According to r²SCAN, SrZn2F6 (space group P-31m) has a mean phonon frequency (Sr) of 135 cm-1, a mean phonon frequency (Zn) of 193 cm-1 and a mean phonon frequency (F) of 269 cm-1.